r²SCAN+rVV10 gives Cr4Sr3P4 (I4/mmm, no. 139) a magnetic moment per formula unit of 0.00 μB.
r²SCAN gives NaBa3Sr6Gd3PtTe12 (P1) (remark: the magnetic order is undecided) a net magnetic moment per formula unit of 23.00 μB.
r²SCAN+rVV10 gives Ba3Pt2O7 (Cc) (remark: the magnetic order is undecided) a magnetic moment of 1.00 μB per formula unit.
r²SCAN gives Mo2Ni3Si (P63/mmc) (remark: the magnetic order is undecided) a total magnetic moment of 1.45 μB/formula unit.
r²SCAN predicts that hafnium digermanide (I41/amd, no. 141) has a net moment per formula unit of 0.00 μB.
r²SCAN predicts that beta-Mg24Y5 has a magnetic moment per formula unit of 0.46 μB.
PBEsol predicts that Co3Ir (P-6m2, no. 187) has a total magnetic moment per formula unit of 4.90 μB.
r²SCAN predicts that Mn3GeN (Cmcm, no. 63) has a total spin moment of 0.00 μB per formula unit.
r²SCAN+rVV10 gives Zn4MgS5 (P3m1, no. 156) a net moment of 0.00 μB/formula unit.
r²SCAN+rVV10 gives Fe8NbZr2Sc (P3m1, no. 156) a magnetic moment of 14.5 μB/formula unit.
r²SCAN predicts that GaBaSbO (R3m, no. 160) has a net moment of 0.00 μB/formula unit.
rev-vdW-DF2 gives SnGeF4 (P21, no. 4) a total magnetic moment of 0.00 μB/formula unit.
vdW-DF-cx predicts that Sc3TeI7 (P3m1) has a total magnetic moment of 0.00 μB per formula unit.
LAK predicts that VTaO4 (I41md) has a net moment per formula unit of 2.00 μB.
r²SCAN+U+rVV10 predicts that molybdenum(V) fluoride (Pbcm, no. 57) has a magnetic moment per formula unit of 0.00 μB.
MS2 predicts that WCrTa2N4 (Pm, no. 6) (remark: another spin order may be lower) has a total spin moment of 1.74 μB per formula unit.